Calculated properties

With DFT (r2SCAN), we obtain for ZrSn3S5Se3 in R3m an average volume per atom of 25.1 Å3/atom.